Crystal, Space group, Method, Result
hexagonal NaAs4O6Br, "P6/mmm, no. 191", HSE06, theoretical energy band gap 4.3 eV
tetragonal TeBr2Cl2, "I-42m, no. 121", r2SCAN+rVV10, theoretical energy band gap 3.0 eV
AcCrAsF, P4/nmm, r2SCAN, crystallographic density Dx 7.78 g/cm³; formation energy ΔEcp relative to the most competing phases 40 meV atom⁻¹; atomisation energy per atom 4.84 eV per atom; electronic density of states at the Fermi level N(EF) 0.06 per eV per atom
orthorhombic VRe5B3, "Fmm2, no. 42", r2SCAN, atomic volume 11 A^3/atom